First-principles data

ZnO/Zn₀.₈₁₂₅Mg₀.₁₈₇₅O heterojunction grown on ZnO(0001)
functional: HSE06 + spin-orbit coupling
remark: this method failed a lab check: barrier for holes
hole barrier from the first layer into the second: 0.141 eV

CdTe₀.₃₁₂₅S₀.₆₈₇₅/Ga₀.₆₂₅Al₀.₃₇₅Sb heterojunction grown on GaSb(110)
functional: HSE06 + spin-orbit coupling
hole barrier from the first layer into the second: -1.145 eV
theoretical first layer's gap: 1.258 eV
theoretical second layer's gap: 1.047 eV

LaLu0.25In0.75O3/LaIn0.75Sc0.25O3 heterojunction grown on LaIn0.75Sc0.25O3(001)
functional: a dielectric-dependent hybrid + spin-orbit coupling
hole barrier from the first layer into the second: 0.155 eV
theoretical first layer's gap: 5.181 eV
theoretical second layer's gap: 5.433 eV

KNb0.5Ta0.5O3/SrTi0.75Hf0.25O3 heterojunction grown on SrTi0.75Hf0.25O3(001)
functional: a dielectric-dependent hybrid + spin-orbit coupling
hole barrier from the first layer into the second: -0.114 eV
theoretical first layer's gap: 3.337 eV
theoretical second layer's gap: 3.691 eV

GaSb/InAs0.6875Sb0.3125 on GaSb(001)
functional: HSE06 + spin-orbit coupling
hole barrier from the first layer into the second: 0.214 eV
theoretical first layer's gap: 0.589 eV

PbHfO₃/CaZrO₃ heterojunction grown on CaZrO₃(001)
functional: a dielectric-dependent hybrid + spin-orbit coupling
hole barrier from the first layer into the second: 1.102 eV
theoretical first layer's gap: 3.080 eV
theoretical second layer's gap: 6.155 eV

BiInO₃/Ca₀.₅Ba₀.₅SnO₃ heterojunction grown on PbHfO₃(001)
functional: a dielectric-dependent hybrid + spin-orbit coupling
hole barrier from the first layer into the second: 1.43 eV
theoretical first layer's gap: 3.41 eV
theoretical second layer's gap: 3.78 eV

Ge/Mg₀.₈₁₂₅Zn₀.₁₈₇₅S heterojunction grown on Ge(110)
functional: HSE06 + spin-orbit coupling
hole barrier from the first layer into the second: 2.993 eV
theoretical first layer's gap: 0.716 eV
theoretical second layer's gap: 4.110 eV

SrSn₀.₇₅Hf₀.₂₅O₃/Y₀.₅La₀.₅ScO₃ heterojunction grown on NdScO₃(001)
functional: a dielectric-dependent hybrid + spin-orbit coupling
hole barrier from the first layer into the second: -0.673 eV
theoretical first layer's gap: 5.420 eV
theoretical second layer's gap: 6.266 eV

LaScO₃/Sr₀.₅Pb₀.₅Sn₀.₅Ti₀.₅O₃ heterojunction grown on PbTiO₃(001)
functional: a dielectric-dependent hybrid + spin-orbit coupling
hole barrier from the first layer into the second: -0.658 eV
theoretical first layer's gap: 6.212 eV
theoretical second layer's gap: 3.807 eV

GaAs0.25Sb0.75/In0.4375Ga0.5625P0.3125Sb0.6875 on InAs(110)
functional: HSE06 + spin-orbit coupling
hole barrier from the first layer into the second: 0.085 eV
theoretical first layer's gap: 0.314 eV

β-AlGa₀.₅In₀.₅O₃/β-Ga₂O₃ heterojunction grown on β-Al₀.₂₅Ga₁.₇₅O₃(−201)
functional: a dielectric-dependent hybrid + spin-orbit coupling
remark: this method failed a lab check: barrier for holes
hole barrier from the first layer into the second: 0.253 eV

BaSnO3/SrZr0.25Hf0.75O3 on BaSnO3(001)
functional: a dielectric-dependent hybrid + spin-orbit coupling
hole barrier from the first layer into the second: -0.023 eV
theoretical first layer's gap: 3.031 eV
theoretical second layer's gap: 6.233 eV